We ran r2SCAN+rVV10 on P-3m1 Ca(OH)2(0001) on P42/mnm RuO2(100) (remark: this method missed its lab check) and found that its static permittivity of the film along the normal is 4.34.